formula  symmetry  case  functional  remark  result  experimental value
ScNi4Au  F-43m  -  DFT-r2SCAN  -  magnetisation 0.19 T; spin polarisation at Fermi level -61 %  -
K2NiF4-type CoLaSrO4  I4mm  300 K  r²SCAN+U  -  lattice thermal conductivity (a) 7.8 W/(m K); lattice thermal conductivity (b) 7.8 W/(m K); lattice thermal conductivity (c) 6.4 W/(m K)  -
strontium tin sulfide (Sr2SnS5)  P2_12_12  -  DFT-HSE06  -  calculated least direct gap 2.27 eV; calculated band gap with spin-orbit coupling 2.27 eV; calculated least direct gap with spin-orbit coupling 2.27 eV  Sr2SnS5 (monoclinic): band gap 2.38 eV
cesium titanium oxide (Cs2Ti6O13)  C2/m  -  r²SCAN shifted to the HSE06 gap  -  refractive index at long wavelengths 2.13; electronic permittivity 4.56; refractive index at 589 nm 2.20; birefringence at long wavelengths 0.087; birefringence at 589 nm 0.091; Abbe number 23  -
PtSeS  P2_1/m  -  r²SCAN+rVV10  -  elastic constant (C11) 23.0 GPa; elastic constant (C12) 27.4 GPa; elastic constant (C13) 27.4 GPa; elastic constant (C22) 189 GPa; elastic constant (C23) 59.0 GPa; elastic constant (C33) 191 GPa  -
Al2TeSe4  I4/m  -  perturbation theory (r²SCAN)  -  electronic permittivity, as AMSET was given it 7.6  -
BiAcO2Te  Cmcm  -  DFT-HSE06  -  calculated least direct gap 1.87 eV  -
intermetallic Ta2RuAl3  R-3m  -  PET-OMAD-S (machine-learned potential)  without LO-TO splitting  highest zone-center phonon 536 cm-1  -